Calculated properties

According to r2SCAN+rVV10, cubic MgPd(100)/tetragonal Y₂Ge₂O₇(001) has a closest atomic contact across the interface of 1.98 Å.